DFT results

Within DFT-r2SCAN, ordered Ga0.25Al0.75Sb0.75As0.25 (space group Pm, #6) is found to have a unit cell volume of 221.1 Å³ and a number of atoms in the cell of 8.
Within DFT-PBEsol, Ti3Nb (space group I4/mmm, #139) is found to have a unit cell volume (8 atoms) of 134.2 Å³.
Within DFT (LDA), GaAlN2 (space group P3m1, #156) is found to have a unit cell volume of 42.78 Å³, a number of formula units Z of 1 and a volume per atom of 10.69 Å³.
ScZn2In (space group P4/mmm, #123) was studied in PET-OMat-S (machine-learned potential), where its unit cell volume (Z = 1) equals 75.36 Å³ and its volume per atom equals 18.84 Å³.